Calculated properties

When Mg₄ZrN₄ [P-1, #2] is calculated with r2SCAN, at 300 K with vibrations, the phonon-corrected volume V at 300 K from the r2SCAN meta-GGA is 12.95 Å³ per atom.